Computed values

Hf1 S1 Zr1 [No. 12]
functional: DFT (r2SCAN)
unscreened Drude plasma frequency ħω_p: 3.22 eV
smallest eigenvalue of the unscreened plasma frequency tensor: 2.73 eV
lowest plasmon frequency: 19.66 eV
solar-weighted absorptance of an optically thick sample: 47 %
T_lum (film thickness 10 nm): 23 %
width of the photon-energy range with hyperbolic dispersion: 0.00 eV

amorphous Ge12Te70Se18
functional: r2SCAN with HSE06's shift
remark: a learned potential made the glass; this method failed a lab check: Tauc gap, between like materials
theoretical Tauc band gap: 0.721 eV

Hg2 I4 Pd1 Rb2 [No. 139]
functional: r2SCAN+rVV10
density of states at the Fermi energy including spin-orbit interaction: 0.14 per eV per atom

Cd1 K2 N12 [No. 12]
functional: DFT (r2SCAN)
theoretical density: 2.49 g/cm^3

Al4 Co2 Rh1 [No. 166]
functional: DFT (PBEsol)
formation enthalpy: -0.6 eV per atom

V2Fe4Al3 [P-3m1]
functional: DFT (r2SCAN)
V–Fe nearest-neighbor distance: 2.41 Å
Fe–Fe nearest-neighbor distance: 2.44 Å
Fe–Al nearest-neighbor distance: 2.45 Å

Cd2 O12 S3 Tl2 [No. 19]
functional: hybrid DFT (HSE06)
theoretical energy band gap: 6.0 eV

Au4Al [Cmmm]
functional: DFT (r2SCAN)
C44: 38.7 GPa
C55: 1.1 GPa
C66: 45.6 GPa

Pd4S(001) (P-42_1c)/PdGa(100) (P2_13) stack
functional: r2SCAN+rVV10
work of separation per unit area: 3.56 J m⁻²
closest atomic contact across the interface: 2.46 Å
work function of the film minus that of the substrate: 0.09 eV

ZrRh2Al5 [I4/mmm]
functional: DFT (r2SCAN)
plasma energy: 3.50 eV
Fermi-surface rms average of v_F: 3.69 ×10⁵ m/s
λ × ρ_0: 16.8 ×10⁻¹⁶ Ω m²
minimum plasma frequency: 2.47 eV
largest principal plasma frequency: 3.91 eV
best-axis ρλ: 13.6 ×10⁻¹⁶ Ω m²

Ir5 Ru1 Y6 [No. 71]
functional: DFT (r2SCAN)
interband contribution to ε_2 at 3 eV: 7.8
interband contribution to ε_2 at 5 eV: 13

Heusler TiCo2Ge, +1% isotropic strain within the (110) plane
functional: DFT (r2SCAN)
net magnetization: 0.5 Bohr magnetons per atom
observed: unstrained TiCo2Ge (L2_1, Fm-3m): saturation moment per atom 0.485 μB

Cd2 O3 Zn1 [No. 44]
functional: hybrid DFT (HSE06)
theoretical energy band gap: 1.3 eV

Ra(111) (Im-3m)/SrSiO3(10-1) (C2/c) interface
functional: r2SCAN+rVV10 with HSE06 band edges
remark: this method failed a lab check: a barrier's change between two metals on one substrate
E_c − E_F at the interface: 0.67 eV
E_F − E_v at the interface: 5.79 eV

F1 O4 V1 Zr1 [No. 12], holes
functional: HSE06 + SOC
remark: The holes are so heavy that they may hop rather than move in bands, which the calculation assumes
Seebeck coefficient at 900 K and a carrier concentration of 1e+18 cm⁻³: 814 uV/K
Seebeck coefficient at 900 K and a carrier concentration of 1e+19 cm⁻³: 616 uV/K
Seebeck coefficient at 900 K and a carrier concentration of 1e+20 cm⁻³: 417 uV/K
Seebeck coefficient at 900 K and a carrier concentration of 1e+21 cm⁻³: 214 uV/K

glassy Si0.72Ca0.17B0.11O0.56N0.81
functional: r2SCAN+rVV10
remark: a learned potential made the glass
longitudinal wave velocity: 7.60 km/s
transverse sound velocity: 4.38 km/s

Co2 Ir1 Nb1 [No. 123]
functional: DFT (r2SCAN)
plasma energy: 4.54 eV
Fermi-surface rms average of v_F: 4.34 ×10⁵ m/s
λ × ρ_0: 11.4 ×10⁻¹⁶ Ω m²
minimum plasma frequency: 4.52 eV
largest principal plasma frequency: 4.55 eV
best-axis ρλ: 11.3 ×10⁻¹⁶ Ω m²

Cu4 Dy1 In1 [No. 216]
functional: DFT (r2SCAN)
G-modulus: 58.9 GPa
elastic modulus (E): 151 GPa
Poisson's ratio σ: 0.29
theoretical density: 9.61 g/cm^3
inverse volume compressibility: 118 GPa
elastic anisotropy index Aᵁ: 0.15

Fe1 Li1 N2 Sr2 [No. 136]
functional: DFT (r2SCAN)
theoretical density: 4.05 g/cm^3
decomposition energy ΔE_d (compound minus competing phases): 1 meV atom⁻¹
crystal binding energy relative to isolated atoms: 3.87 eV per atom

Te4 V1 [No. 124]
functional: r2SCAN+rVV10
theoretical energy band gap: 0.2 eV

Hf6MnSi2 [P-62m]
functional: DFT (r2SCAN)
size of the spin moment per manganese atom with spin-orbit interaction included: 2.47 Bohr magnetons
total spin mag. moment incl. SO coupling: 2.40 μB per formula unit

Bi1 Ni2 O4 [No. 227]
functional: DFT (r2SCAN)
theoretical density: 7.76 g/cm^3
decomposition energy ΔE_d (compound minus competing phases): 87 meV atom⁻¹
crystal binding energy relative to isolated atoms: 4.38 eV per atom
N(E_F): 0.31 per eV per atom

C26H26Cu2N8O8 [No. 2]
functional: r2SCAN+rVV10
G-modulus: 9.3 GPa
elastic modulus (E): 23.8 GPa
Poisson's ratio σ: 0.28
theoretical density: 1.70 g/cm^3
inverse volume compressibility: 13.0 GPa
elastic anisotropy index Aᵁ: 5.4

glassy Ta2O5-SiO2-TiO2 (molar ratio 37:46.6:16.4)
functional: DFT (r2SCAN)
remark: a learned potential made the glass
static dielectric constant ε_0: 11.614

Ge2 Si5 Sn1 [No. 25], -2.4% isotropic strain within the (100) plane
functional: DFT-LDA
lowest q = 0 optical phonon frequency ν_opt (minus sign if imaginary): 64.77 cm^-1

Al1 In1 Mo1 O6 [No. 102], absolute temperature 600 K
functional: DFT (r2SCAN)
lattice thermal conductivity along the a axis within a single 100 nm grain: 3.6 W/m·K
single-grain lattice thermal conductivity κ_l (b axis, 100 nm grain): 3.6 W/m·K
κ_L along c in a single 100 nm grain: 2.8 W/m·K

S5 Sm2 Th1 [No. 62]
functional: DFT (r2SCAN)
frequency of the highest polar LO mode: 351 cm^-1

Au4 Ca5 Mg1 [No. 123]
functional: hybrid DFT (HSE06)
electronic density of states near the Fermi level (within about 0.2 eV): 0.465 states/eV per atom

Sc2Ru6BC [Fm-3m]
functional: DFT (r2SCAN)
C11: 460 GPa
C12: 124 GPa
C44: 100 GPa

Ba6Se5 [C2/m]
functional: r2SCAN+rVV10
remark: metallic, and in good metals electrons carry most of the heat
Pugh's ductility index (B/G): 1.69
v_l: 3.48 km/s
shear-wave speed c_s: 2.00 km/s
Debye-averaged speed of sound: 2.22 km/s
T_Debye: 195 K
κ_L,min: 0.36 W/m·K

Se5 Sn1 [No. 12], free-standing 2D crystal, 1 monolayer
functional: DFT-LDA
surface EA: 5.5 eV

Au5Zn3In [P63/mcm]
functional: DFT (r2SCAN)
theoretical energy band gap: 0.0 eV